ZnScAlS4 [Imma] | r²SCAN | CBM effective mass 0.41 m0
BiNO4 [Aem2, #39], two-dimensional (2D) nanosheet, 1 monolayer | HISS+SOC | calculated min. direct gap 4.556 eV
K2NiP [Cmcm, #63], u: 5.5, double counting: fixed, kelvin: 600 | PBEsol+DMFT at 600 K with U = 5.5 eV and a fixed double counting, paramagnetic | paramagnetic DMFT band gap 0.0 eV | DMFT mass renormalization 1.96 | Sommerfeld parameter γ per f.u. in dynamical mean-field theory (DMFT) 15.2 mJ/(mol K²) | maximum persistent local magnetic moment along one axis in the paramagnetic state (DMFT) 0.50 Bohr magnetons | maximum instantaneous local moment along a single axis (DMFT) 1.04 Bohr magnetons
zinc blende beryllium polonide [F-43m, #216] | r²SCAN | largest electro-optic tensor element rij 1.05 pm/V | largest EO figure of merit n³r 25.6 pm/V | highest n³r normalized by the relative permittivity in the field direction 2.63 pm/V | refractive index (RI) 2.894
Ba8NiAu2 [C2/m, #12] | r²SCAN | N(EF) 0.86 per eV per atom
BaSr4In5 [P4/mmm, #123] | r²SCAN | magnetization M 0.00 Bohr magnetons per atom
Cd2SnSiAs4 [I-4, #82] | r²SCAN+rVV10 | average self-force constant of Cd 90 N/m | average self-force constant of Sn 168 N/m | average self-force constant of Si 200 N/m | average self-force constant of As 158 N/m
C13H15AlN2 [P-1, #2] | r²SCAN+rVV10 | electron effective mass mn* (density of states) 5.1 m0 | effective density of states at the conduction band edge at 300 K 2.9e+20 cm^-3 | energy offset of the second conduction band from the first 0.30 eV | hole effective mass 3.6 m0 | m*_DOS,h 3.6 m0 | effective density of states in the valence band at 300 K 1.7e+20 cm^-3
C18H26 [P-1, #2] | r²SCAN with spin–orbit coupling | energy separation of the spin-split valence bands 0.00 meV | spin-splitting parameter α of the valence band 0.00 eV Å | spin splitting of the conduction band 0.00 meV | linear spin-splitting coefficient of the conduction band 0.00 eV Å
ZnHgO2 [C2/c, #15], -4.5% isotropic strain within the (001) plane | optPBE-vdW | strain energy 18.55 meV per atom | direction-averaged in-plane stress σip (positive for tension) -4.412 GPa
baddeleyite-type hafnia, Na_Hf | r²SCAN with HSE06 band edges | unpaired electron number in the q = -1 state 0.00 | unpaired electron number in the q = -2 state 1 | unpaired electron number in the q = -3 state 0.00
spinel MnSc2Se4 | r²SCAN | stabilisation of the most favourable collinear or non-collinear magnetic structure with respect to FM 5 meV per magnetic atom
Sr2LaZn3 [Cmmm, #65] | r²SCAN | ε″ (interband, 0.5 eV) 74 | ε″ (interband, 0.75 eV) 50 | ε″ (interband, 1 eV) 30 | ε″ (interband, 1.25 eV) 20 | ε″ (interband, 1.5 eV) 18 | ε″ (interband, 2 eV) 15
K4SnSb2F14 [P-1, #2] | r²SCAN | electron effective mass at 13° from the a axis 1.0 m0 | me* (13° from c*) 1.3 m0 | electron effective mass at 3° from the normal to the ac plane 33 m0
Rh4Pt4In [I4/mmm] | r²SCAN | Vzz(In) 0.40 ×10²¹ V/m² | EFG asymmetry parameter η at the In site 0.00 | magnitude of CQ(In) 7.39 MHz | highest ν_NQR(In) 1.23 MHz
Sr4SnTe5 [I4/mmm], electrons | HSE06 with spin–orbit coupling | Seebeck coefficient S at T = 300 K and doping concentration 1e+18 cm⁻³ -395 μV K⁻¹ | Seebeck coefficient S at T = 300 K and doping concentration 1e+19 cm⁻³ -198 μV K⁻¹ | Seebeck coefficient S at T = 300 K and doping concentration 1e+20 cm⁻³ -56 μV K⁻¹ | Seebeck coefficient S at T = 300 K and doping concentration 1e+21 cm⁻³ -34 μV K⁻¹
HgAlSeI [P3m1] | PBEsol (remark: doubtful: it relaxed to a cell whose proportions differ from the given one's by over 8%) | lowest zone-center optical phonon frequency (negative if imaginary) 19.15 1/cm | ε∞ (isotropic average) 6.166 | zero-frequency electronic refractive index (directional average) 2.483
ScZr9In2 [P4/mmm, #123] | r²SCAN | scandium 3d density of states at the Fermi energy per eV per scandium atom 0.88 | zirconium 4d density of states at the Fermi energy per eV per zirconium atom 1.04 | indium 5s density of states at the Fermi energy per eV per indium atom 0.040 | indium 5p density of states at the Fermi energy per eV per indium atom 0.34
BaRu2BP [I4mm, #107] | r²SCAN | ħω_p (intraband, unscreened) 2.67 eV | lowest unscreened intraband plasma energy over electric-field directions 2.05 eV | lowest plasmon energy ħω_pl 12.63 eV | solar absorptivity of the opaque material 57 % | fraction of daylight transmitted by a 10-nm-thick film 38 % | hyperbolic spectral bandwidth Δ(ħω) 0.00 eV
NbVCl6 [P-31m] | r²SCAN+U+rVV10 shifted to the HSE06 gap | calculated absorption onset energy minus bandgap 0.91 eV | photon energy at which the direct absorption coefficient reaches 10 μm⁻¹ 2.76 eV | linear absorption coefficient (direct transitions, 589 nm) 0.22 per μm | ideal solar cell efficiency for a 0.5 μm thick absorber with direct absorption only 17.7 %
GaAl5As6 [Pmm2] | HSE06 | calculated energy band gap 2.09 eV
LiAl(PO4)(OH) [P-1] | revPBE | calculated minimum direct energy gap 5.71 eV
Pb2Ti3O8 [R-3m] | HSE06 | calculated minimum direct energy gap 3.28 eV
Zn2Sn2SbAs3 [C2, #5], at 300 kelvin | r²SCAN+rVV10 | cubic anharmonicity of the forces at classical thermal amplitudes as a percentage of the harmonic term 18 | percentage contribution of four-phonon processes to the scattering of heat-carrying phonons 11 | percentage contribution of tunneling to thermal conductivity 1